| Crystal | Symmetry | Case | Theory | Result |
|---|---|---|---|---|
| Pb2Mn2CrO9 | P-1 | - | PBEsol+DMFT at 600 K | magnetic ions' share of the states at the poorer edge of the gap by DMFT, taken as 0 if there is no gap or a wide band sets it 1 %; mean lasting moment of the Mn atoms by DMFT 2.9 μB |
| H1 O4 Rh1 V1 | P2/m | double counting: following, kelvin: 600 | PBEsol+DMFT at 600 K | magnetic ions' share of the states at the poorer edge of the gap by DMFT, taken as 0 if there is no gap or a wide band sets it 0.0 % |
| Ac1 Ni1 O3 | Pm-3m | double counting: fixed, kelvin: 600 | PBEsol+DMFT at 600 K with a fixed double counting | magnetic ions' share of the states at the poorer edge of the gap by DMFT, taken as 0 if there is no gap or a wide band sets it 0.0 % |
| Au1 Co4 Lu1 | F-43m | double counting: fixed, kelvin: 600 | PBEsol+DMFT at 600 K with a fixed double counting | magnetic ions' share of the states at the poorer edge of the gap by DMFT, taken as 0 if there is no gap or a wide band sets it 0.0 %; mean lasting moment of the Co atoms by DMFT 0.8 μB |
| Cl3 Cr1 | P6_3/mcm | double counting: following, kelvin: 600 | PBEsol+DMFT at 600 K | magnetic ions' share of the states at the poorer edge of the gap by DMFT, taken as 0 if there is no gap or a wide band sets it 71 %; mean lasting moment of the Cr atoms by DMFT 3.0 μB |
| Ba3 Mn1 N3 | P6_3/m | - | PBEsol+DMFT at 600 K | magnetic ions' share of the states at the poorer edge of the gap by DMFT, taken as 0 if there is no gap or a wide band sets it 0.0 % |
| Fe1 Ru2 Sn1 | Fm-3m | double counting: fixed, kelvin: 600 | PBEsol+DMFT at 600 K with a fixed double counting | magnetic ions' share of the states at the poorer edge of the gap by DMFT, taken as 0 if there is no gap or a wide band sets it 0.0 % |
| H1 Mn2 Na1 O4 | P2_1/m | double counting: following, kelvin: 600 | PBEsol+DMFT at 600 K | magnetic ions' share of the states at the poorer edge of the gap by DMFT, taken as 0 if there is no gap or a wide band sets it 65 % |